Calculated properties

Formula; Space group; Method; Result
YZnSn2; P4/nmm; DFT-LDA; unit-cell volume (8 atoms) 174.0 Å³
CuCo2Ge2; Pmma; SevenNet-l3i5 (machine-learned potential); unit-cell volume (10 atoms) 129.6 Å³
CoAgCu2; C2/m; DFT (PBE); "unit-cell volume 106.5 Å³; number of atoms in the cell 8"
Zn2Sn2GeO8; C2/m; MACE-MPA-0 (machine-learned potential); unit-cell volume (26 atoms) 336.2 Å³